Computed values

crystal; method; remark; ideal work of separation (W_sep) [J m⁻²]
Pt(111) (Fm-3m) on KBr(100) (Fm-3m); r2SCAN+rVV10; this method failed a lab check: work of separation; 0.59